Simulation summary

When Fe2V2O7 (iron vanadium oxide) (C2/m, No. 12) is calculated with r²SCAN+U, the modulus of elasticity in shear is 33.9 GPa, the E is 92.7 GPa, the Poisson's ratio σ is 0.37, the mass per unit volume is 3.99 g/cc, the bulk modulus under hydrostatic loading is 116 GPa and the universal elastic anisotropy (A_U) is 0.53. We ran r²SCAN+rVV10 on ZnBeTe2 (P-4m2) and found that its modulus of elasticity in shear is 32 GPa and its E is 81 GPa. We ran DFT (r2SCAN) on HfV2Ga4 intermetallic (I4/mmm, No. 139) and found that its modulus of elasticity in shear is 94.3 GPa, its E is 228 GPa, its Poisson's ratio σ is 0.21, its mass per unit volume is 8.65 g/cc, its bulk modulus under hydrostatic loading is 128 GPa and its universal elastic anisotropy (A_U) is 0.36. When CaGeF6 (P312, No. 149) is calculated with DFT (r2SCAN), the modulus of elasticity in shear is 21.2 GPa, the E is 55.1 GPa, the Poisson's ratio σ is 0.30, the mass per unit volume is 3.47 g/cc, the bulk modulus under hydrostatic loading is 43.7 GPa and the universal elastic anisotropy (A_U) is 5.1. We ran DFT (r2SCAN) on Cu5Zn intermetallic (C2/m, No. 12) and found that its modulus of elasticity in shear is 53.1 GPa, its E is 143 GPa, its Poisson's ratio σ is 0.34, its mass per unit volume is 9.02 g/cc, its bulk modulus under hydrostatic loading is 153 GPa and its universal elastic anisotropy (A_U) is 2.1. We ran DFT (r2SCAN) on Sr12Al14O33 (strontium aluminum oxide) (P1, No. 1) and found that its modulus of elasticity in shear is 49 GPa and its E is 125 GPa. When Ru4Rh4Pt intermetallic (I4/mmm, No. 139) is calculated with DFT (r2SCAN), the modulus of elasticity in shear is 183 GPa, the E is 457 GPa, the Poisson's ratio σ is 0.25, the mass per unit volume is 13.5 g/cc, the bulk modulus under hydrostatic loading is 302 GPa and the universal elastic anisotropy (A_U) is 0.21. When Mg2Rh5B4 (magnesium rhodium boride) (Fmmm, No. 69) is calculated with DFT (r2SCAN), the modulus of elasticity in shear is 78.0 GPa, the E is 204 GPa, the Poisson's ratio σ is 0.31, the mass per unit volume is 7.14 g/cc, the bulk modulus under hydrostatic loading is 176 GPa and the universal elastic anisotropy (A_U) is 0.56. When Sc4CoCu2Zn intermetallic (R-3m, No. 166) is calculated with DFT (r2SCAN), the modulus of elasticity in shear is 48.5 GPa, the E is 123 GPa, the Poisson's ratio σ is 0.27, the mass per unit volume is 5.26 g/cc, the bulk modulus under hydrostatic loading is 89.8 GPa and the universal elastic anisotropy (A_U) is 0.20. We ran DFT (r2SCAN) on TiTaMnRh (P4mm) and found that its modulus of elasticity in shear is 70.8 GPa, its E is 192 GPa, its Poisson's ratio σ is 0.36, its mass per unit volume is 11.2 g/cc, its bulk modulus under hydrostatic loading is 222 GPa and its universal elastic anisotropy (A_U) is 0.26. We ran DFT (r2SCAN) on K2Pt(CN)4Cl2 (P21/c) and found that its modulus of elasticity in shear is 7.4 GPa, its E is 19.0 GPa, its Poisson's ratio σ is 0.28, its mass per unit volume is 2.84 g/cc, its bulk modulus under hydrostatic loading is 13.0 GPa and its universal elastic anisotropy (A_U) is 1.2. When TiZnInGa intermetallic (Pmmm, No. 47) is calculated with DFT (r2SCAN), the modulus of elasticity in shear is 62.9 GPa, the E is 157 GPa, the Poisson's ratio σ is 0.25, the mass per unit volume is 7.40 g/cc, the bulk modulus under hydrostatic loading is 104 GPa and the universal elastic anisotropy (A_U) is 0.02. We ran DFT (r2SCAN) on TiMo3Mn2B4 (Amm2) and found that its modulus of elasticity in shear is 185 GPa, its E is 445 GPa, its Poisson's ratio σ is 0.20, its mass per unit volume is 7.62 g/cc, its bulk modulus under hydrostatic loading is 249 GPa and its universal elastic anisotropy (A_U) is 0.21. We ran r²SCAN+rVV10 on AgAu2SiTe4 (I-42m, No. 121) and found that its modulus of elasticity in shear is 11.9 GPa, its E is 33.5 GPa, its Poisson's ratio σ is 0.41, its mass per unit volume is 7.35 g/cc, its bulk modulus under hydrostatic loading is 58.9 GPa and its universal elastic anisotropy (A_U) is 1.5. We ran r²SCAN+rVV10 on TlSrPS4 (Pnma) and found that its modulus of elasticity in shear is 11.9 GPa, its E is 31.2 GPa, its Poisson's ratio σ is 0.32, its mass per unit volume is 4.23 g/cc, its bulk modulus under hydrostatic loading is 27.8 GPa and its universal elastic anisotropy (A_U) is 2.6. We ran DFT (r2SCAN) on TiCuGe (titanium copper germanide) (Pnma, No. 62) and found that its modulus of elasticity in shear is 65 GPa and its E is 169 GPa.